[rVV10] Al2SeSBr2 (P-1): cell volume V = 327.3 Å³, number of atoms in the cell = 12, volume per atom = 27.28 Å³